Simulation summary

| Formula | Space group | System | Method | Fröhlich scattering rate for electrons in the pristine material at 600 K [per ps] |
|---|---|---|---|---|
| Hg₂Se₅ | C2 | temperature: 600, bands: hse06, carriers: electrons, doping: 19 | AMSET without the carriers' screening of phonons (r2SCAN's bands fitted to HSE06's, with spin-orbit coupling) | 158.9 |